hexagonal Si3N4(10-10) covered by BaO(100)
functional: r²SCAN+rVV10
ideal work of separation: 2.57 J/m²
minimum atom–atom distance between film and substrate: 1.64 angstrom